Simulation summary

crystal; symmetry; functional; result
CaLaFe4Si4; P4/mmm; r2SCAN meta-GGA; unit cell volume (10 atoms) 157.5 Å³
NbCo3Al2; P4/mmm; DFT (PBEsol); unit cell volume (6 atoms) 72.14 Å³
Al5AgS8; F-43m; DFT (PBEsol); "unit cell volume 1022 Å³; number of formula units Z 4"
BaRu2SbP; I4mm; HSE06 hybrid DFT; "unit cell volume (Z = 2) 220.6 Å³; volume per atom 22.06 Å³"
Ag2GaBO4; I-4; HISS; "unit cell volume (16 atoms) 178.3 Å³; volume per atom 11.14 Å³"
CaIrO3; Pnma; DFT (PBEsol); "unit cell volume 224.7 Å³; number of atoms in the cell 20"
In4NPAs2; R3m; DFT (PBEsol); unit cell volume (hexagonal axes, Z = 3) 577.9 Å³
Hf2TaSSe5; Cm; rVV10; "unit cell volume (18 atoms) 435.1 Å³; volume per atom 24.17 Å³"
Lu3YMg2B4; P-3m1; r2SCAN meta-GGA; "unit cell volume 173.0 Å³; number of formula units Z 1; volume per atom 17.30 Å³"
CaMg2SeS2; Immm; r2SCAN meta-GGA; unit cell volume (12 atoms) 246.7 Å³
Rb6SrF8; Fm-3m; r2SCAN meta-GGA; "unit cell volume 1422 Å³; number of atoms in the cell 60; volume per atom 23.70 Å³"
tetragonal SrHfO3; I4/mcm; SevenNet-l3i5+D3(BJ) (machine-learned potential); "unit cell volume (Z = 4) 273.5 Å³; volume per atom 13.67 Å³"
Co4NiPtGa6; I4/mmm; r2SCAN meta-GGA; "unit cell volume 292.2 Å³; number of atoms in the cell 24"
In8AlGaP6As4; C2; DFT (PBEsol); "unit cell volume 1015 Å³; number of formula units Z 2"
Ir7In; Fm-3m; DFT-LDA; unit cell volume (Z = 4) 457.2 Å³
CoCuSi4; R-3m; PET-MAD-S 1.6 (machine-learned potential); "unit cell volume (hexagonal axes) 242.7 Å³; number of atoms in the cell 18"
CeTi2O6; P-31m; r²SCAN+rVV10; unit cell volume (9 atoms) 108.2 Å³
LiZnP; F-43m; PBE0; unit cell volume (12 atoms) 187.7 Å³
VNi6Cu2; P-62m; r2SCAN meta-GGA; "unit cell volume 98.55 Å³; number of atoms in the cell 9"
Ca2CoWO6; R3; r²SCAN+U; unit cell volume (hexagonal axes, 30 atoms) 354.9 Å³
CaCd3Se2Te2; P3m1; HSE06 hybrid DFT; "unit cell volume 271.5 Å³; number of atoms in the cell 8; volume per atom 33.94 Å³"
wurtz-stannite Cu2MgSiS4; -; vdW-DF-cx; "unit cell volume 296.8 Å³; number of atoms in the cell 16"
CsCrSe2O6; P6_3mc; PBE+U; unit cell volume (20 atoms) 369.8 Å³
Li3Sc2NpS6; C2/m; r2SCAN meta-GGA; "unit cell volume 461.5 Å³; number of atoms in the cell 24; volume per atom 19.23 Å³"